CaAu2 (Imma), (011)-oriented surface, terminated by Au over CaAu
functional: r2SCAN
γ_surf: 0.73 J/m²

MgGa2SnAs4 (I-42m), hydrogen in an interstitial position, at the allowed chemical potentials that minimize its formation energy
functional: r2SCAN+rVV10 with HSE06 band edges
formation energy (EF = Eg/2): 1.67 eV

Bi3ScS6 (R-3)
functional: r2SCAN+rVV10
calculated derivative of the smallest direct gap with respect to ln V: 4.12 eV
bulk modulus B: 55.5 GPa

CrTiO3 (C2)
functional: r2SCAN+U
shear modulus G: 97 GPa
Young's modulus E: 253 GPa